Task: estimate the r²SCAN result for NbCr2B2 [I4/mmm].
Answer: distance to the convex hull 133 meV atom⁻¹, cohesive energy 5.55 eV per atom, density of states at the Fermi level 0.43 per eV per atom, γ_bare 5.10 mJ/(mol K²) and D_calc 7.10 g/cm³

Task: estimate the r2SCAN+rVV10 result for InGe2SbTe5 [P3m1].
Answer: distance to the convex hull 48 meV atom⁻¹, cohesive energy 3.04 eV per atom, density of states at the Fermi level 0.33 per eV per atom, γ_bare 6.93 mJ/(mol K²), D_calc 6.33 g/cm³ and spin-orbit-corrected formation energy per atom -0.139 eV per atom
Experimentally, InGe2SbTe5 (trigonal, P-3m1) has a density of 6.4356 g/cm³ (X-ray density from lattice parameters).

Q: What does PBEsol+DMFT give for TiNi3Si2 (titanium nickel silicide) [P-6m2] (on the lattice of VNi3Si2)?
A: The γ_el is 17.988 mJ/(mol K²).

Q: What does r²SCAN give for ZrTiB4 [P6/mmm]?
A: The distance to the convex hull is 19 meV atom⁻¹, the cohesive energy is 6.93 eV per atom, the density of states at the Fermi level is 0.11 per eV per atom, the γ_bare is 1.56 mJ/(mol K²) and the D_calc is 5.37 g/cm³.

Q: What does r²SCAN give for the Ba-In-Ga compound Ba8In2Ga [C2/m]?
A: The cohesive energy is 2.52 eV per atom, the density of states at the Fermi level is 0.53 per eV per atom, the γ_bare is 13.9 mJ/(mol K²) and the D_calc is 4.60 g/cm³.

Q: What does r²SCAN give for the V-Co-Ni compound VCo2Ni [P4/mmm]?
A: The distance to the convex hull is 21 meV atom⁻¹, the cohesive energy is 4.80 eV per atom, the density of states at the Fermi level is 0.37 per eV per atom, the γ_bare is 3.52 mJ/(mol K²) and the D_calc is 8.68 g/cm³.

Task: estimate the GGA-PBEsol result for MoRh [P4/mmm].
Answer: standard entropy at 298.15 K 62.36 J/(mol K)

Q: What does r²SCAN give for Ti6Zn5Sn [Cmmm]?
A: The distance to the convex hull is 16 meV atom⁻¹, the cohesive energy is 3.52 eV per atom, the density of states at the Fermi level is 0.38 per eV per atom, the γ_bare is 10.7 mJ/(mol K²), the D_calc is 6.33 g/cm³ and the spin-orbit-corrected formation energy per atom is -0.290 eV per atom.

Task: estimate the PBEsol+DMFT result for the Y-Rh-Zn compound Y3RhZn2 [P4/mmm].
Answer: γ_el 9.570 mJ/(mol K²)

Q: What does PBEsol+DMFT give for ordered Hf0.25Zr0.5Ti0.25N [P-6m2]?
A: The γ_el is 1.454 mJ/(mol K²).

Task: estimate the r²SCAN result for Al2(HPO3)3 [P63/m].
Answer: C_v(50 K) 26 J/(mol K), C_v(100 K) 78 J/(mol K), C_v(200 K) 168 J/(mol K), C_v(298 K) 230 J/(mol K), C_v(600 K) 330 J/(mol K) and C_v(1000 K) 379 J/(mol K)

Task: estimate the PET-OMat, harmonic, at constant volume, on a structure that the potential relaxed and DFT didn't result for Pa2CrSi2 [Immm].
Answer: harmonic vibrational heat capacity at T = 298 K using a machine-learning force field (MLFF) 113.0 J/(mol K)